Computed values

Q: What does rev-vdW-DF2 give for C [Fmmm, no. 69]?
A: The cell volume V (8 atoms) is 70.28 Å³.

Q: What does r2SCAN+U give for MgCo2(PO4)2 [P21/c]?
A: The cell volume (Z = 2) is 319.8 Å³.

Task: estimate the PBE result for Li2Mo3S4 [P1].
Answer: volume of the conventional unit cell 297.2 Å³, number of atoms in the cell 18 and volume per atom 16.51 Å³

Task: estimate the r2SCAN+rVV10 result for Ba2CeS4 [Pbam].
Answer: cell volume (14 atoms) 414.1 Å³

Q: What does r2SCAN+rVV10 give for Rb2Pt2In [Immm, no. 71]?
A: The unit-cell volume is 277.9 Å³, the number of atoms in the cell is 10 and the volume per atom is 27.79 Å³.

Q: What does SevenNet-l3i5 (machine-learned potential) give for CoNiAl [I4mm, no. 107] (remark: doubtful: it relaxed to a cell whose proportions differ from the given one's by over 8%)?
A: The cell volume V (6 atoms) is 69.48 Å³.

Q: What does PBE give for VN [P63mc, no. 186]?
A: The cell volume V (4 atoms) is 43.12 Å³.

Task: estimate the PBE result for LuSBr [Pmmn].
Answer: volume of the unit cell (Z = 2) 197.0 Å³

Task: estimate the PBE+D3(BJ) result for Sn2S3Se [P21/m, no. 11].
Answer: unit cell volume (12 atoms) 281.1 Å³

Q: What does PET-OMat-S (machine-learned potential) give for TiBiFe2O6 [R3, no. 146] (remark: not the ground state)?
A: The unit cell volume (hexagonal axes) is 364.6 Å³ and the number of atoms in the cell is 30.

Q: What does r2SCAN give for LuAu3Al7 [R-3c, no. 167]?
A: The conventional cell volume (hexagonal axes) is 1162 Å³ and the number of formula units Z is 6.

Q: What does PBEsol give for TaP [P63mc, no. 186]?
A: The unit cell volume is 74.44 Å³, the number of atoms in the cell is 4 and the volume per atom is 18.61 Å³.